Pb2ZrTiO6 in No. 160, -0.8% biaxial strain in the (0001) plane; PBEsol; direction-averaged hole mass mh (harmonic mean) 0.607 m₀; E_strained − E_unstrained 1.716 meV per atom; ⟨σ∥⟩ (tension positive) -2.338 GPa